Calculated properties

When HgMn3STe3 in Amm2 is calculated with AM05 (remark: not the ground state; doubtful: it includes the strain energy of another functional's geometry), the formation enthalpy is 0.0 eV atom⁻¹.